* Ga2Te3 [I41md]: HSE06 with spin–orbit coupling Seebeck coefficient S of the undoped material at 900 K -83 μV/K
* Nb2PdS6 [C2/m, monoclinic]: r2SCAN with spin–orbit coupling (remark: The undoped crystal's own electrons and holes change the coefficient by 10 μV/K or more up to 10²⁰ per cm³ at 300 K, up to 10²⁰ at 600 K and up to 10²¹ at 900 K, and the second set's often at heavier doping and lower temperature too. Those values, of which some even have their sign reversed, hang on the overlap, and on giving electrons and holes the same relaxation time. r2SCAN can close a real gap. HSE06 gives these bands a gap of 0.01 eV) Seebeck coefficient α (undoped, direction of maximum σ, T = 300 K) -21 μV/K, Seebeck coefficient α (undoped, direction of maximum σ, T = 600 K) -22 μV/K, Seebeck coefficient α (undoped, direction of maximum σ, T = 900 K) -20 μV/K, undoped Seebeck coefficient along the second-best conducting direction at 300 K -3 μV/K, undoped Seebeck coefficient along the second-best conducting direction at 600 K -6 μV/K, undoped Seebeck coefficient along the second-best conducting direction at 900 K -13 μV/K
* ordered ZnTe0.2Se0.8 [I-4m2, tetragonal]: r2SCAN with spin–orbit coupling Seebeck coefficient along a at zero doping and T = 900 K -460 μV/K, Seebeck tensor component Scc at 900 K without doping -815 μV/K
* Cd2HgSe3 [Cc, monoclinic]: HSE06 with spin–orbit coupling Seebeck coefficient α (undoped, direction of maximum σ, T = 600 K) -526 μV/K, Seebeck coefficient α (undoped, direction of maximum σ, T = 900 K) -344 μV/K, undoped Seebeck coefficient along the second-best conducting direction at 600 K -528 μV/K, undoped Seebeck coefficient along the second-best conducting direction at 900 K -345 μV/K, intrinsic Seebeck coefficient along the least conductive principal axis at 600 K -524 μV/K, intrinsic Seebeck coefficient along the least conductive principal axis at 900 K -344 μV/K
* SrCa8Sb6 [R-3]: r2SCAN with spin–orbit coupling Seebeck coefficient along a at zero doping and T = 900 K -159 μV/K, Seebeck tensor component Scc at 900 K without doping 321 μV/K
* AsCoHf [Pnma, orthorhombic]: HSE06 with spin–orbit coupling Seebeck coefficient along a at zero doping and T = 300 K 17 μV/K, Seebeck coefficient along a at zero doping and T = 600 K 24 μV/K, Seebeck coefficient along a at zero doping and T = 900 K 12 μV/K, Sb (undoped, 300 K) -35 μV/K, Sb (undoped, 600 K) -46 μV/K, Sb (undoped, 900 K) -48 μV/K
* Ag3CuIn4Te8 [P-4, tetragonal]: HSE06 with spin–orbit coupling Seebeck coefficient S of the undoped material at 600 K -431 μV/K, Seebeck coefficient S of the undoped material at 900 K -283 μV/K
* CuGe4Zr2 [Cmcm, orthorhombic]: r2SCAN with spin–orbit coupling (remark: The undoped crystal's own electrons and holes change the coefficient by 10 μV/K or more up to 10²¹ per cm³ at 300 K, up to 10²¹ at 600 K and up to 10²¹ at 900 K, and the second set's often at heavier doping and lower temperature too. Those values hang on the overlap, and on giving electrons and holes the same relaxation time) Seebeck coefficient S of the undoped material at 300 K 6 μV/K
* Cu2S3SeSnZn [P1, triclinic]: r2SCAN with spin–orbit coupling (remark: The undoped crystal's own electrons and holes change the coefficient by 10 μV/K or more up to 10¹⁹ per cm³ at 600 K and up to 10¹⁹ at 900 K, and the second set's often at heavier doping and lower temperature too. Those values, of which some even have their sign reversed, hang on the gap, and on giving electrons and holes the same relaxation time. r2SCAN usually makes a gap too narrow. HSE06 gives these bands a gap of 1.16 eV) Seebeck coefficient S of the undoped material at 300 K -450 μV/K, Seebeck coefficient S of the undoped material at 600 K -210 μV/K, Seebeck coefficient S of the undoped material at 900 K -134 μV/K
* Ba2SSe3Ti [Immm, orthorhombic]: r2SCAN with spin–orbit coupling (remark: The undoped crystal's own electrons and holes change the coefficient by 10 μV/K or more up to 10²⁰ per cm³ at 300 K, up to 10²⁰ at 600 K and up to 10²¹ at 900 K, and the second set's often at heavier doping and lower temperature too. Those values, of which some even have their sign reversed, hang on the gap, and on giving electrons and holes the same relaxation time. r2SCAN usually makes a gap too narrow. HSE06 gives these bands a gap of 0.36 eV) Seebeck tensor component Scc at 300 K without doping 342 μV/K, Seebeck tensor component Scc at 600 K without doping 340 μV/K, Seebeck tensor component Scc at 900 K without doping 336 μV/K
* GaO6RhZn3 [R3m, rhombohedral]: r2SCAN with spin–orbit coupling (remark: The undoped crystal's own electrons and holes change the coefficient by 10 μV/K or more up to 10¹⁸ per cm³ at 600 K and up to 10¹⁹ at 900 K, and the second set's often at heavier doping and lower temperature too. Those values, of which some even have their sign reversed, hang on the gap, and on giving electrons and holes the same relaxation time. r2SCAN usually makes a gap too narrow. HSE06 gives these bands a gap of 2.30 eV; The holes are so heavy that they may hop rather than move in bands, which the calculation assumes) Seebeck coefficient along a at zero doping and T = 600 K -612 μV/K, Seebeck coefficient along a at zero doping and T = 900 K -412 μV/K, Seebeck tensor component Scc at 600 K without doping -712 μV/K, Seebeck tensor component Scc at 900 K without doping -477 μV/K
* ordered CuIn0.5Ga0.5Te2 [I-42m, tetragonal]: HSE06 with spin–orbit coupling Seebeck coefficient S of the undoped material at 300 K -396 μV/K, Seebeck coefficient S of the undoped material at 600 K -245 μV/K, Seebeck coefficient S of the undoped material at 900 K -182 μV/K
* AuGeSc [P6_3mc, hexagonal]: r2SCAN with spin–orbit coupling (remark: The undoped crystal's own electrons and holes change the coefficient by 10 μV/K or more up to 10²⁰ per cm³ at 300 K, up to 10²⁰ at 600 K and up to 10²⁰ at 900 K, and the second set's often at heavier doping and lower temperature too. Those values, of which some even have their sign reversed, hang on the overlap, and on giving electrons and holes the same relaxation time. r2SCAN can close a real gap. HSE06 gives these bands no gap) Seebeck coefficient S of the undoped material at 300 K -6 μV/K, Seebeck coefficient S of the undoped material at 600 K 4 μV/K, Seebeck coefficient S of the undoped material at 900 K 13 μV/K
* 4H-S2Sn [P6_3mc, hexagonal]: r2SCAN with spin–orbit coupling Seebeck coefficient along a at zero doping and T = 900 K -730 μV/K, Seebeck tensor component Scc at 900 K without doping -62 μV/K
* InLaS3 [Pnma, orthorhombic]: r2SCAN with spin–orbit coupling (remark: The undoped crystal's own electrons and holes change the coefficient by 10 μV/K or more up to 10¹⁸ per cm³ at 900 K, and the second set's often at heavier doping and lower temperature too. Those values hang on the gap, and on giving electrons and holes the same relaxation time. r2SCAN usually makes a gap too narrow. HSE06 gives these bands a gap of 1.79 eV) Seebeck coefficient S of the undoped material at 900 K -282 μV/K
* tetragonal BiLaOS2: HSE06 with spin–orbit coupling Seebeck coefficient along a at zero doping and T = 600 K -142 μV/K, Seebeck coefficient along a at zero doping and T = 900 K -111 μV/K
* BaP3 [C2/m, monoclinic]: HSE06 with spin–orbit coupling Seebeck coefficient α (undoped, direction of maximum σ, T = 600 K) -347 μV/K, Seebeck coefficient α (undoped, direction of maximum σ, T = 900 K) -337 μV/K, undoped Seebeck coefficient along the second-best conducting direction at 600 K -587 μV/K, undoped Seebeck coefficient along the second-best conducting direction at 900 K -394 μV/K, intrinsic Seebeck coefficient along the least conductive principal axis at 600 K -411 μV/K, intrinsic Seebeck coefficient along the least conductive principal axis at 900 K -282 μV/K
* Al2CaTe4 [P4/nbm, tetragonal]: r2SCAN with spin–orbit coupling Seebeck coefficient along a at zero doping and T = 900 K -366 μV/K, Seebeck tensor component Scc at 900 K without doping -484 μV/K
* Ca3In2P4 [Pnnm]: r2SCAN with spin–orbit coupling Seebeck coefficient along a at zero doping and T = 600 K 761 μV/K, Seebeck coefficient along a at zero doping and T = 900 K 492 μV/K, Sb (undoped, 600 K) 445 μV/K, Sb (undoped, 900 K) 276 μV/K, Seebeck tensor component Scc at 600 K without doping -792 μV/K, Seebeck tensor component Scc at 900 K without doping -537 μV/K
* B2AsP [I-42d]: r2SCAN with spin–orbit coupling Seebeck coefficient S of the undoped material at 600 K -116 μV/K, Seebeck coefficient S of the undoped material at 900 K -46 μV/K
* Re4Si7 [Cm, monoclinic]: HSE06 with spin–orbit coupling Seebeck coefficient S of the undoped material at 300 K 132 μV/K, Seebeck coefficient S of the undoped material at 600 K 37 μV/K, Seebeck coefficient S of the undoped material at 900 K 9 μV/K
* SnTeZr [P4/nmm, tetragonal]: r2SCAN with spin–orbit coupling (remark: The undoped crystal's own electrons and holes change the coefficient by 10 μV/K or more up to 10²⁰ per cm³ at 300 K, up to 10²¹ at 600 K and up to 10²¹ at 900 K, and the second set's often at heavier doping and lower temperature too. Those values hang on the overlap, and on giving electrons and holes the same relaxation time. r2SCAN can close a real gap. HSE06 gives these bands no gap) Seebeck coefficient S of the undoped material at 600 K 17 μV/K, Seebeck coefficient S of the undoped material at 900 K 24 μV/K
* ordered SnTe0.25S0.75 [Pm, monoclinic]: HSE06 with spin–orbit coupling Seebeck coefficient S of the undoped material at 600 K 77 μV/K
* AgErPb [P-62m, hexagonal]: DFT-HSE06 Seebeck coefficient S of the undoped material at 300 K -11 μV/K, Seebeck coefficient S of the undoped material at 600 K -12 μV/K, Seebeck coefficient S of the undoped material at 900 K -4 μV/K
* ordered SiTe0.5Se1.5 [Cm, monoclinic]: r2SCAN with spin–orbit coupling Seebeck coefficient α (undoped, direction of maximum σ, T = 900 K) -665 μV/K, undoped Seebeck coefficient along the second-best conducting direction at 900 K -440 μV/K, intrinsic Seebeck coefficient along the least conductive principal axis at 900 K -56 μV/K
* Ba3MgGe2 [Ibam]: HSE06 with spin–orbit coupling Seebeck coefficient S of the undoped material at 300 K -286 μV/K, Seebeck coefficient S of the undoped material at 600 K -180 μV/K, Seebeck coefficient S of the undoped material at 900 K -138 μV/K
* RhSbP [P21/c]: HSE06 with spin–orbit coupling Seebeck coefficient α (undoped, direction of maximum σ, T = 600 K) 257 μV/K, Seebeck coefficient α (undoped, direction of maximum σ, T = 900 K) 241 μV/K, undoped Seebeck coefficient along the second-best conducting direction at 600 K 425 μV/K, undoped Seebeck coefficient along the second-best conducting direction at 900 K 286 μV/K, intrinsic Seebeck coefficient along the least conductive principal axis at 600 K -6 μV/K, intrinsic Seebeck coefficient along the least conductive principal axis at 900 K -87 μV/K
* BiMg2SbSr [P3m1, trigonal]: HSE06 with spin–orbit coupling Seebeck coefficient along a at zero doping and T = 600 K -193 μV/K, Seebeck coefficient along a at zero doping and T = 900 K -184 μV/K, Seebeck tensor component Scc at 600 K without doping 409 μV/K, Seebeck tensor component Scc at 900 K without doping 303 μV/K
* ordered AlSb0.5As0.5 [I-42d, tetragonal]: HSE06 with spin–orbit coupling Seebeck coefficient S of the undoped material at 900 K -228 μV/K
* InSr [Fdd2, orthorhombic]: HSE06 with spin–orbit coupling Seebeck tensor component Scc at 300 K without doping 29 μV/K, Seebeck tensor component Scc at 600 K without doping 20 μV/K, Seebeck tensor component Scc at 900 K without doping 5 μV/K